Simulation summary

F₅Fe₆O₇ (Pm)
functional: r²SCAN+U
E_VBM − E_VBM(opposite spin): 0.09 eV
E_CBM(opposite spin) − E_CBM: 1.38 eV

Li₅Ni₃O₁₀Ti₂ (P1̄)
functional: r²SCAN+U
E_VBM − E_VBM(opposite spin): 0.63 eV
E_CBM(opposite spin) − E_CBM: 1.87 eV

KZnNpSe3 (Cmcm)
functional: r²SCAN+rVV10
E_VBM − E_VBM(opposite spin): 1.78 eV
E_CBM(opposite spin) − E_CBM: 0.14 eV

Br₈CoFe₂Rb (P1)
functional: r²SCAN+U+rVV10
E_VBM − E_VBM(opposite spin): 0.40 eV
E_CBM(opposite spin) − E_CBM: 1.11 eV

NiO₂₄P₆Zr₄ (Pc)
functional: r²SCAN+U
E_VBM − E_VBM(opposite spin): 0.00 eV
E_CBM(opposite spin) − E_CBM: 1.69 eV

Rb2KPbF8 (P2/m)
functional: r²SCAN
E_VBM − E_VBM(opposite spin): 0.04 eV
E_CBM(opposite spin) − E_CBM: 2.05 eV

RbNpSe2 (R-3m)
functional: r²SCAN+rVV10
E_VBM − E_VBM(opposite spin): 1.83 eV
E_CBM(opposite spin) − E_CBM: 0.48 eV

O₉Pu₂Rb₃Sr (Cm)
functional: r²SCAN+U
E_VBM − E_VBM(opposite spin): 0.76 eV
E_CBM(opposite spin) − E_CBM: 0.13 eV

F₆Fr₂TlYb (Fm3̄m)
functional: r²SCAN
E_VBM − E_VBM(opposite spin): 0.33 eV
E_CBM(opposite spin) − E_CBM: 3.87 eV

F₂FeH₃K₂O₈P₂ (P2₁)
functional: r²SCAN+U
E_VBM − E_VBM(opposite spin): 0.13 eV
E_CBM(opposite spin) − E_CBM: 3.01 eV

F₉Na₂PuRb₃ (P3̄m1)
functional: r²SCAN+U
E_VBM − E_VBM(opposite spin): 0.00 eV
E_CBM(opposite spin) − E_CBM: 0.99 eV

CrMoO4 (Cmmm)
functional: r²SCAN+U
E_VBM − E_VBM(opposite spin): 1.27 eV
E_CBM(opposite spin) − E_CBM: 1.23 eV

C₁₆H₃₄Cu₂N₈O₂PtS₄ (P1̄)
functional: r²SCAN+rVV10
E_VBM − E_VBM(opposite spin): 0.39 eV
E_CBM(opposite spin) − E_CBM: 0.24 eV

NiVO4 (Cm)
functional: r²SCAN+U
E_VBM − E_VBM(opposite spin): 0.08 eV
E_CBM(opposite spin) − E_CBM: 1.14 eV

Cr₂O₇Y₂ (I4₁/a)
functional: r²SCAN+U
E_VBM − E_VBM(opposite spin): 0.79 eV
E_CBM(opposite spin) − E_CBM: 1.67 eV

CuO₁₅V₆ (P1)
functional: r²SCAN+U
E_VBM − E_VBM(opposite spin): 0.09 eV
E_CBM(opposite spin) − E_CBM: 0.02 eV

Cs₄NaO₁₂Pu₃ (I4/m)
functional: r²SCAN+U
E_VBM − E_VBM(opposite spin): 0.25 eV
E_CBM(opposite spin) − E_CBM: 0.42 eV

Cl₆KPbV (P312)
functional: r²SCAN+U+rVV10
E_VBM − E_VBM(opposite spin): 0.75 eV
E_CBM(opposite spin) − E_CBM: 1.28 eV

C₈H₁₆CuN₈Ni (P1̄)
functional: r²SCAN+rVV10
E_VBM − E_VBM(opposite spin): 0.42 eV
E_CBM(opposite spin) − E_CBM: 0.72 eV

huntite-type gadolinium aluminum borate
functional: r²SCAN
E_VBM − E_VBM(opposite spin): 0.01 eV
E_CBM(opposite spin) − E_CBM: 1.46 eV

Mn₃Cm₂Sb₃O₁₄ (C2/m)
functional: r²SCAN+U
E_VBM − E_VBM(opposite spin): 0.15 eV
E_CBM(opposite spin) − E_CBM: 0.48 eV

LaMn₂CmO₆ (Pmc2₁)
functional: r²SCAN+U
E_VBM − E_VBM(opposite spin): 1.08 eV
E_CBM(opposite spin) − E_CBM: 2.15 eV

CeRbSe₄ (P4/nbm)
functional: r²SCAN+rVV10
E_VBM − E_VBM(opposite spin): 0.51 eV
E_CBM(opposite spin) − E_CBM: 0.12 eV

Cl₆KTl₂V (R3̄)
functional: r²SCAN+U+rVV10
E_VBM − E_VBM(opposite spin): 0.63 eV
E_CBM(opposite spin) − E_CBM: 1.22 eV

Cl₈CsMn₂Pb (P3̄)
functional: r²SCAN+U+rVV10
E_VBM − E_VBM(opposite spin): 0.23 eV
E_CBM(opposite spin) − E_CBM: 4.00 eV

Gd₆RuS₁₄Si₂ (P3)
functional: r²SCAN
E_VBM − E_VBM(opposite spin): 0.03 eV
E_CBM(opposite spin) − E_CBM: 0.10 eV

C12H12CuN10O6 (P-1)
functional: r²SCAN+rVV10
E_VBM − E_VBM(opposite spin): 0.00 eV
E_CBM(opposite spin) − E_CBM: 1.61 eV

MgO₁₀P₂V₂ (C2)
functional: r²SCAN+U
E_VBM − E_VBM(opposite spin): 1.34 eV
E_CBM(opposite spin) − E_CBM: 0.71 eV

CsF₆NpTl (P312)
functional: r²SCAN+U
E_VBM − E_VBM(opposite spin): 1.56 eV
E_CBM(opposite spin) − E_CBM: 0.24 eV

Cl₈CrGe₂Na (P1̄)
functional: r²SCAN+U+rVV10
E_VBM − E_VBM(opposite spin): 0.01 eV
E_CBM(opposite spin) − E_CBM: 1.12 eV

AcMgO₆Pu (P312)
functional: r²SCAN+U
E_VBM − E_VBM(opposite spin): 0.00 eV
E_CBM(opposite spin) − E_CBM: 0.23 eV

FGdO₃Se (P1̄)
functional: r²SCAN
E_VBM − E_VBM(opposite spin): 0.06 eV
E_CBM(opposite spin) − E_CBM: 0.22 eV